Simulation summary

DFT-PBEsol gives Y2Pt2In in Immm a cell volume of 213.7 Å³, a number of formula units Z of 2 and a volume per atom of 21.37 Å³.
DFT-PBEsol predicts that SnSi₃ in Fmm2 has a cell volume of 392.0 Å³ and a number of formula units Z of 4.
r2SCAN+rVV10 predicts that Sc2SeO5 in Aem2 has a conventional cell volume (Z = 8) of 783.7 Å³ and a volume per atom of 12.25 Å³.
Stillinger-Weber (force field) predicts that zinc-blende ZnSe in F-43m has a conventional cell volume (8 atoms) of 182.2 Å³ and a volume per atom of 22.77 Å³.
DFT-r2SCAN gives NbWGe₂Si₂ in C2/m a unit cell volume (Z = 2) of 177.4 Å³.
DFT-PBEsol predicts that Ga₂Al₃S₈ in C2/m has a volume of the conventional unit cell (26 atoms) of 476.6 Å³ and a volume per atom of 18.33 Å³.
DFT-PBEsol gives Si₃Ge₄ in R3̄m a conventional cell volume (hexagonal axes, 42 atoms) of 902.3 Å³.
DFT-r2SCAN predicts that YAgOS in R3̄m has a unit-cell volume (hexagonal axes, 24 atoms) of 417.4 Å³ and a volume per atom of 17.39 Å³.
HSE06+D3 gives wolframite-type magnesium tungstate in P2/c a unit cell volume (Z = 2) of 127.9 Å³.
DFT-PBEsol predicts that NiAs-type chromium monotelluride in P6₃/mmc has a unit-cell volume (Z = 2) of 83.74 Å³.
r2SCAN+U gives K14Fe4O13 in P21/c a conventional cell volume of 1151 Å³, a number of formula units Z of 2 and a volume per atom of 18.57 Å³.
DFT-r2SCAN gives Ir₂N in Fm3̄m a volume of the unit cell of 151.7 Å³, a number of formula units Z of 4 and a volume per atom of 12.64 Å³.
r2SCAN+D3(BJ) predicts that Hf₃STe₃Se₂ in P1 has a unit cell volume of 252.6 Å³, a number of atoms in the cell of 9 and a volume per atom of 28.06 Å³.
DFT-r2SCAN predicts that SnV₂O₆ in P321 has a cell volume V (Z = 3) of 280.8 Å³ and a volume per atom of 10.40 Å³.
r2SCAN+D3(BJ) gives 2H-tin disulfide in P3̄m1 a cell volume V (3 atoms) of 68.84 Å³.
r2SCAN-L gives AgIrZn₂ in I4̄m2 a conventional cell volume of 119.6 Å³ and a number of atoms in the cell of 8.